crystal, space group, case, functional, result
YBiO₂Se, "Cmcm, orthorhombic", +2.4% isotropic strain within the (100) plane, DFT (r2SCAN), effective mass of electrons 0.52 mₑ
Zr₃Co₈Ga, "P3m1, trigonal", -, DFT (r2SCAN), gallium electric field gradient (Vzz) -0.40 ×10²¹ V/m²; quadrupole asymmetry parameter for gallium 0.00; absolute value of eQV_zz/h at the gallium nucleus 1.63 MHz; position of the highest-frequency peak in the gallium NQR spectrum 0.817 MHz
PtInGe, C2/m, -, DFT (r2SCAN), nearest-neighbour Pt–Ge distance 2.51 angstrom; nearest-neighbour Pt–In distance 2.75 angstrom
Rb₂ZnSnTe₄, "I4̄2m, tetragonal", -1.5% [001] uniaxial strain, DFT (PBEsol), calculated minimum direct band gap 0.976 eV